Formula  Symmetry  Theory  Result
rock-salt CdTe  Fm-3m  PBEsol+SOC  conventional cell volume 216.3 Å³; number of formula units Z 4; volume per atom 27.03 Å³
CoAgCaF6  P212121, No. 19  r²SCAN+U  conventional cell volume (36 atoms) 487.8 Å³
MoSeTe  P-6m2, No. 187  vdW-DF2  conventional cell volume 162.5 Å³; number of atoms in the cell 6
InSrGe  Pnma, No. 62  DFT-PBEsol  conventional cell volume (12 atoms) 314.1 Å³
NaCs2AsBr6  Fm-3m, No. 225  DFT (LDA)  conventional cell volume (40 atoms) 1250 Å³; volume per atom 31.25 Å³
alpha-gallium oxide  -  GFN1-xTB (tight binding)  conventional cell volume (hexagonal axes, Z = 6) 312.6 Å³
ReCsF6  R-3, No. 148  SevenNet-l3i5 (machine-learned potential)  conventional cell volume (hexagonal axes) 475.3 Å³; number of atoms in the cell 24
AgS  F-43m, No. 216  PBE+D3(BJ)  conventional cell volume (Z = 4) 178.6 Å³